DFT results

SrCaZnGe (space group F-43m, cubic) / DFT-r2SCAN / plasmonic quality factor −ε1/ε2 at 633 nm 0.40 / solar energy absorption of an opaque layer 38 % / T_lum (film thickness 10 nm) 31 % / average interband ε₂ between 800 and 2500 nm 52